With hybrid DFT (HSE06), we obtain for the neutral Mg vacancy (V_{Mg}) (site 1 of 2) in rhombohedral Mg2GeO4 (magnesium orthogermanate) [R-3, no. 148] (periodic cell with 42 atoms) a calculated maximum bandgap in the neighbourhood of the Fermi energy of 3.117 eV, a calculated energy gap between occupied and unoccupied states of 0.354 eV, a total magnetization of the cell of 2 μB and a largest on-site spin moment of 0.672 μB. As measured, Mg2GeO4 (spinel, Fd-3m) has an optical gap of 5.1 eV (film, spectroscopic ellipsometry). Calculations on monoclinic Cd31GeSe24S8 [Cm, no. 8] with HSEsol yield a calculated band gap of 1.1 eV. Calculations on the (210) surface of FeB-type HfSi [Pnma] with DFT (r2SCAN) yield an energy of oxygen adsorption with the regularized-restored SCAN (r²SCAN) functional of -1.66 eV. With DFT (r2SCAN), we obtain for RbGeIO6 [P312] a Vzz at the O nucleus of 13.7 ×10²¹ V/m², a η of the EFG at O of 0.62, an abs(CQ) for O of 8.50 MHz and a highest zero-field quadrupole resonance frequency of the O nuclei of 2.39 MHz. Calculations on orthorhombic Sc2RhPdAl4 [Amm2, no. 38] with DFT (r2SCAN) yield a ρλ product along the least favorable axis of 15.4 ×10⁻¹⁶ Ω m². With r²SCAN+rVV10, we obtain for PbWO4(101) (scheelite type) covered by Rh(001) (remark: this method failed a lab check: a work of adhesion's change between two substrates) a W_sep of 1.02 J/m^2, a work of adhesion (limited to the metal's work of cohesion) of 1.02 J/m^2 and a Young's contact angle of 132 deg. With HSE06+D3, we obtain for tetragonal yttrium lithium fluoride a formation enthalpy of -4.0 eV/atom. With DFT-PBEsol, we obtain for tetragonal Ca2AgAl7 [P-4m2, no. 115] (fixed La2AgAl7 cell) a D(E) averaged from about 0.2 eV below to about 0.2 eV above EF of 0.257 states/eV per atom. With HSEsol, we obtain for AgGa2PSe2 [I-4m2] (+0.5% biaxial strain in the (001) plane) a calculated direct gap Eg,dir of 1.156 eV. With DFT (r2SCAN), we obtain for antiperovskite Co3SnC [Pm-3m, no. 221] a formation enthalpy of 0.1 eV/atom. Calculations on Pb substituting for In (site 1 of 3) in In7Te10 [R32] (1 in 14) with B3LYP yield a calculated energy gap between occupied and unoccupied states of 0.702 eV, a total magnetization of the cell of 1 μB and a largest on-site spin moment of 0.147 μB. Calculations on triclinic C9H10HoNO9 [P-1, no. 2] with r²SCAN+rVV10 yield a mean atoms-in-molecules (AIM) charge on N of -1.33 e, a mean atoms-in-molecules (AIM) charge on H of 0.35 e, a mean atoms-in-molecules (AIM) charge on Ho of 2.32 e, a mean atoms-in-molecules (AIM) charge on C of 0.78 e and a mean atoms-in-molecules (AIM) charge on O of -1.27 e.